cubic WCo4Cu (F-43m) | PBEsol | cell volume V: 266.3 Å³ | number of atoms in the cell: 24 | volume per atom: 11.09 Å³
Ni2ZnSe (I4/mmm) | r²SCAN | cell volume V: 102.3 Å³ | number of formula units Z: 2
tetragonal Cs2S (P4_2/mnm) | r2SCAN+D3(BJ) | cell volume V: 323.9 Å³ | number of atoms in the cell: 6 | volume per atom: 53.99 Å³
NiAs-type TiS | PBEsol | cell volume V: 57.15 Å³ | number of atoms in the cell: 4